{"formula": "Na2Ni4Zn2O7", "sg": "P42nm", "xc": "DFT-r2SCAN", "total spin moment per formula unit [μB]": 0.00}
{"formula": "Zn2FeHf", "sg": "R3m, no. 160", "xc": "DFT-r2SCAN", "remark": "the magnetic order is undecided", "total spin moment per formula unit [μB]": 1.45}
{"formula": "Ba2CaO6", "sg": "Immm, no. 71", "xc": "r2SCAN+rVV10", "magnetic moment per formula unit [μB]": 0.00}
{"formula": "Rh2Co3Ni", "sg": "C2/m", "xc": "DFT-HSE06", "remark": "another spin order may be lower", "magnetic moment [μB per formula unit]": 9.24}
{"formula": "Ni14CoV", "sg": "Amm2, no. 38", "xc": "DFT-r2SCAN", "magnetic moment [μB per formula unit]": 9.21}
{"formula": "Pd2MnBa", "sg": "P4/mmm, no. 123", "xc": "DFT-PBEsol", "remark": "another spin order may be lower", "net moment per formula unit [μB]": 4.51}
{"formula": "MnGd3B5Si2", "sg": "Cmcm, no. 63", "xc": "PBE+U", "remark": "another spin order may be lower", "net moment [μB/formula unit]": 20.87}
{"formula": "CuCoRu6", "sg": "Pm-3, no. 200", "xc": "DFT-PBEsol", "remark": "doubtful; another spin order may be lower", "total magnetic moment per formula unit [μB]": 1.24}
{"formula": "NiKF4", "sg": "C2/m, no. 12", "xc": "PBE+U", "total magnetic moment per formula unit [μB]": 0.50}
{"formula": "PaRb2Po3", "sg": "C2/m, no. 12", "xc": "r2SCAN+rVV10", "total magnetic moment [μB per formula unit]": 0.00}
{"formula": "Nb2SiSe2", "sg": "P63/mmc", "xc": "DFT-r2SCAN", "net moment per formula unit [μB]": 0.00}
{"formula": "Mg3Au", "sg": "P63/mmc", "xc": "DFT-r2SCAN", "net magnetic moment [μB per formula unit]": 0.00}
{"formula": "SmB6O8[B(OH)3](OH)5", "sg": "P-1", "xc": "r2SCAN+rVV10", "remark": "4f moments left out", "total spin moment per formula unit [μB]": 0.00}
{"formula": "In2BrCl", "sg": "Pmc21, no. 26", "xc": "r2SCAN+rVV10", "magnetic moment per formula unit [μB]": 0.00}
{"formula": "SnIn2HgAu2", "sg": "P-4m2, no. 115", "xc": "DFT-r2SCAN", "net moment [μB/formula unit]": 0.00}
{"formula": "CsLiB2F8", "sg": "R-3, no. 148", "xc": "DFT-HSE06", "total magnetic moment [μB/formula unit]": 0.00}
{"formula": "CaPuPd2P2", "sg": "P-3m1", "xc": "DFT-r2SCAN", "net magnetic moment [μB per formula unit]": 0.00}
{"formula": "CaRbI3", "sg": "Pm-3m, no. 221", "xc": "DFT-r2SCAN", "net moment per formula unit [μB]": 0.00}
{"formula": "NbNaSb2O6", "sg": "Pa-3, no. 205", "xc": "r2SCAN+U", "magnetic moment [μB per formula unit]": 0.00}
{"formula": "Bi5In4LaBa3K", "sg": "Pc, no. 7", "xc": "r2SCAN+rVV10", "magnetic moment per formula unit [μB]": 0.00}
{"formula": "Ti3WO8", "sg": "C2/m, no. 12", "xc": "DFT-PBE", "remark": "other calculations of this phase find no net moment", "magnetic moment per formula unit [μB]": 1.17}
{"formula": "Ni6PtCr", "sg": "P4/mmm, no. 123", "xc": "DFT-PBEsol", "net magnetic moment per formula unit [μB]": 0.00}
{"formula": "Ta3TiRu2Rh2Co4Al4", "sg": "Fmm2", "xc": "SCAN+rVV10", "remark": "another spin order may be lower", "magnetic moment per formula unit [μB]": 5.00}
{"formula": "InZn2PN4", "sg": "Pc, no. 7", "xc": "DFT-r2SCAN", "total spin moment per formula unit [μB]": 0.00}